RbLaS2(11-20) surface (No. 166), t_film = 4.3 Å by SCAN+rVV10 → surface ionisation energy 5.0 eV
LuMg(100) (Pm-3m)/Cu(100) (Fm-3m) junction, lattice match 3 by r2SCAN+rVV10 → ideal work of separation 3.21 J m-2, minimum interfacial distance 2.81 Å, Φ(LuMg) − Φ(Cu) -1.42 eV
Sr2SnSe2S2 (No. 11) by r2SCAN+rVV10 → electron effective mass along the c axis 0.26 m₀, electron mass parallel to the b-axis 0.50 m₀, me* (⊥ bc) 3.0 m₀
Pd2SeI2 (P41212), temperature: 300 by Boltzmann equation in PET-MAD, on a structure that the potential relaxed and DFT didn't → MLIP-BTE fraction of phonon thermal conductivity arising from intermode tunneling at 300 K 25.05 %, four-phonon scattering fraction for heat-carrying phonons at 300 K (BTE, MLIP) 19.3 %, mean free path above which phonons carry half of the heat at 300 K (Boltzmann transport, machine-learned potential) 2.9 nm, phonon thermal conductivity along a at 300 K from the BTE with MLIP force constants 0.52 W m-1 K-1, b-axis lattice thermal conductivity at 300 K (machine-learned interatomic potential, phonon BTE) 0.52 W m-1 K-1, κL,c(300 K) from MLIP + phonon BTE 0.43 W m-1 K-1